Simulation summary

## Mg8Rh2Ir in C2/m
r²SCAN results
Re(ε) at 633 nm: -4.9
ε_2 at 633 nm: 15

## Ag3Sc2Y in P4/mmm
r²SCAN results
Re(ε) at 633 nm: -2.8
ε_2 at 633 nm: 6.8

## InNi2Nd2 in P4/mbm
r²SCAN results
Re(ε) at 633 nm: -2.7
ε_2 at 633 nm: 19

## Sr2AuIn6 in P-3m1
r²SCAN results
Re(ε) at 633 nm: -12
ε_2 at 633 nm: 16

## AgZn3Al in Cm
r²SCAN results
Re(ε) at 633 nm: -27
ε_2 at 633 nm: 22

## SnLa6Sb in P4/mmm
r²SCAN results
Re(ε) at 633 nm: -11
ε_2 at 633 nm: 18

## Ta2Ni7 in C2/m
r²SCAN results
Re(ε) at 633 nm: -5.1
ε_2 at 633 nm: 27

## Ba2Cu6GaSi in R-3m
r²SCAN results
Re(ε) at 633 nm: -5.7
ε_2 at 633 nm: 12

## SrRh2B2N in I4/mmm
r²SCAN results
Re(ε) at 633 nm: 2.9
ε_2 at 633 nm: 15

## Mg3Ag4Zn in I4/mmm
r²SCAN results
Re(ε) at 633 nm: -6.2
ε_2 at 633 nm: 11

## W2La2C3 in C2/m
r²SCAN results
Re(ε) at 633 nm: -1.7
ε_2 at 633 nm: 14

## Sr2In7Si in P-4m2
r²SCAN results
Re(ε) at 633 nm: -0.22
ε_2 at 633 nm: 23

## TmNi2P2 in I4/mmm
r²SCAN results
Re(ε) at 633 nm: 1.3
ε_2 at 633 nm: 13

## Sn4Ir3NiMg2 in P-4m2
r²SCAN results
Re(ε) at 633 nm: -6.2
ε_2 at 633 nm: 21

## InAuNiY in F-43m
r²SCAN results
Re(ε) at 633 nm: -8.6
ε_2 at 633 nm: 12

## LaNiP2 in I-4m2
r²SCAN results
Re(ε) at 633 nm: 6.5
ε_2 at 633 nm: 12

## Cu2La2P3 in C2/m
r²SCAN results
Re(ε) at 633 nm: 11
ε_2 at 633 nm: 13

## Sn2Ni4SrBa in P-6m2
r²SCAN results
Re(ε) at 633 nm: 1.2
ε_2 at 633 nm: 11

## Al2PdZr in P4/mmm
r²SCAN results
Re(ε) at 633 nm: 0.55
ε_2 at 633 nm: 16

## ZrCu in P21/m
r²SCAN results
Re(ε) at 633 nm: -6.8
ε_2 at 633 nm: 18

## Ta4Pd2N in Fd-3m
r²SCAN results
Re(ε) at 633 nm: 5.5
ε_2 at 633 nm: 24

## Pb3Zr5S in P6_3/mcm
r²SCAN results
Re(ε) at 633 nm: 5.3
ε_2 at 633 nm: 18

## Pd4EuK in F-43m
r²SCAN results
Re(ε) at 633 nm: -2.0
ε_2 at 633 nm: 16

## SrPd2GaAs in P4/nmm
r²SCAN results
Re(ε) at 633 nm: -8.0
ε_2 at 633 nm: 7.2

## MnWNb2 in P4/mmm
r²SCAN results
Re(ε) at 633 nm: -6.4
ε_2 at 633 nm: 29

## AlRh5Ti2 in Pbam
r²SCAN results
Re(ε) at 633 nm: 17
ε_2 at 633 nm: 34

## GaCu5La2 in Cmcm
r²SCAN results
Re(ε) at 633 nm: -8.3
ε_2 at 633 nm: 14

## AuRhTi6 in Pm-3
r²SCAN results
Re(ε) at 633 nm: -11
ε_2 at 633 nm: 24

## SrPtCu in Imma
r²SCAN results
Re(ε) at 633 nm: -4.9
ε_2 at 633 nm: 19

## GaPt2Ba in P6_3/mmc
r²SCAN results
Re(ε) at 633 nm: -3.8
ε_2 at 633 nm: 8.3

## Au4CuSr2Ge3 in P-4m2
r²SCAN results
Re(ε) at 633 nm: 0.03
ε_2 at 633 nm: 18

## GaAu7 in Fm-3m
r²SCAN results
Re(ε) at 633 nm: -12
ε_2 at 633 nm: 11